Calculated properties

| compound | functional | remark | result |
|---|---|---|---|
| BAs(110) [F-43m]/HfSe<sub>2</sub>(0001) [P-3m1] interface | r2SCAN+rVV10 | - | work of separation 0.29 J/m²; shortest distance across 3.55 Å; interface dipole -0.05 eV |
| Mo<sub>2</sub>C(111) covered by CuAu(101) | r2SCAN+rVV10 | - | work of separation 2.98 J/m²; work of adhesion (at most twice the metal's surface energy) 2.81 J/m²; contact angle 0 degrees; spacing 1.40 Å |
| Pnma ScAlO3(001) on F-43m SiC(110) | r2SCAN+rVV10 | - | work of separation 4.07 J/m²; shortest distance across 1.65 Å; interface dipole -0.32 eV |
| F-43m SiC(110) on Fm-3m SnTe(110), fit 2 | r2SCAN+rVV10 | - | work of separation 1.70 J/m²; shortest distance across 2.45 Å; interface dipole 0.522 eV |
| Fm-3m Au(111) on Pca21 HfO2(110), fit 3 | r2SCAN+rVV10 | this method failed a lab check: work of separation | work of separation 1.10 J/m² |
| BaCu<sub>2</sub>S<sub>2</sub>(100) [Pnma]/Bi<sub>2</sub>SiO<sub>5</sub>(110) [Cmc2<sub>1</sub>] interface | r2SCAN+rVV10 | - | work of separation 1.23 J/m²; shortest distance across 2.48 Å; interface dipole 0.362 eV |
| Cu<sub>2</sub>O(111) [Pn-3m]/Ba<sub>4</sub>Ta<sub>2</sub>O<sub>9</sub>(0001) [P6<sub>3</sub>/m] interface | r2SCAN+rVV10 | - | work of separation 1.50 J/m²; shortest distance across 1.88 Å; interface dipole 3.16 eV |
| CoSi(100) [P2<sub>1</sub>3]/Ir<sub>2</sub>P(100) [Fm-3m] interface | r2SCAN+rVV10 | - | work of separation 4.72 J/m²; shortest distance across 2.26 Å; contact potential -0.51 eV |
| TiSi<sub>2</sub>(010) [Cmcm]/Si<sub>2</sub>N<sub>2</sub>O(110) [Cmc2<sub>1</sub>] interface | r2SCAN+rVV10 | this method failed a lab check: work of separation | work of separation 2.66 J/m² |
| CuInO<sub>2</sub>(01-12) [R-3m]/InN(10-10) [P6<sub>3</sub>mc] interface | r2SCAN+rVV10 | - | work of separation 1.53 J/m²; shortest distance across 1.90 Å; interface dipole 0.111 eV |
| MoS<sub>2</sub>(0001) [R3m]/SiC(110) [F-43m] interface, lattice match 3 | r2SCAN+rVV10 | - | work of separation 0.367 J/m²; shortest distance across 3.17 Å; interface dipole 0.0111 eV |
| Na(111) [Im-3m]/CuS(0001) [P6<sub>3</sub>/mmc] interface | r2SCAN+rVV10 | - | work of separation 2.34 J/m²; shortest distance across 2.62 Å; contact potential -1.12 eV |
| Pm-3m CuAu3(100) on P63/mmc K3Sb(10-11) | r2SCAN+rVV10 | this method failed a lab check: work of separation | work of separation 1.25 J/m² |
| RuIn<sub>3</sub>(101) [P4<sub>2</sub>/mnm]/InP(110) [F-43m] interface | r2SCAN+rVV10 | - | work of separation 1.50 J/m²; shortest distance across 2.43 Å; interface dipole -0.445 eV |
| SnO<sub>2</sub>(100) covered by Pt(001) | r2SCAN+rVV10 | this method failed a lab check: a work of adhesion's change between two substrates | work of separation 1.46 J/m²; work of adhesion (at most twice the metal's surface energy) 1.46 J/m²; contact angle 115 degrees |
| YAlO<sub>3</sub>(100) covered by RuAl(110) | r2SCAN+rVV10 | this method failed a lab check: a work of adhesion's change between two substrates | work of separation 1.51 J/m²; work of adhesion (at most twice the metal's surface energy) 1.51 J/m²; contact angle 116 degrees |
| Te<sub>2</sub>O<sub>5</sub>(001) [P2<sub>1</sub>]/HfO<sub>2</sub>(10-1) [P2<sub>1</sub>/c] interface | r2SCAN+rVV10 | - | work of separation 1.33 J/m²; shortest distance across 1.94 Å; interface dipole 0.293 eV |
| Al(110) [Fm-3m]/MnIr(110) [P4/mmm] interface | r2SCAN+rVV10 | - | work of separation 4.05 J/m²; shortest distance across 2.40 Å; contact potential -0.909 eV |
| BaO(001) covered by Co(0001) | r2SCAN+rVV10 | this method failed a lab check: a work of adhesion's change between two substrates | work of separation 1.12 J/m²; work of adhesion (at most twice the metal's surface energy) 1.12 J/m²; contact angle 124 degrees |
| SnF<sub>3</sub>(100) [Fm-3m]/SrS<sub>2</sub>(001) [I4/mcm] interface | r2SCAN+rVV10 | - | work of separation 1.37 J/m²; shortest distance across 2.39 Å |
| K<sub>2</sub>Pt(111) [Fm-3m]/Bi<sub>2</sub>Te<sub>3</sub>(0001) [R-3m] interface | r2SCAN+rVV10 | - | work of separation 0.289 J/m²; shortest distance across 3.36 Å |
| Ti<sub>3</sub>O(10-10) [P-31c]/TaN(100) [Fm-3m] interface | r2SCAN+rVV10 | - | work of separation 3.13 J/m²; shortest distance across 2.01 Å; contact potential 0.144 eV |
| CrGeTe<sub>3</sub>(0001) [R-3]/Ge(111) [Fd-3m] interface | r2SCAN+rVV10 | - | work of separation 0.636 J/m²; shortest distance across 3.32 Å; interface dipole -0.328 eV |
| Ag(100) [Fm-3m]/SrAl<sub>4</sub>O<sub>7</sub>(100) [C2/c] interface | r2SCAN+rVV10 | this method failed a lab check: work of separation | work of separation 0.605 J/m² |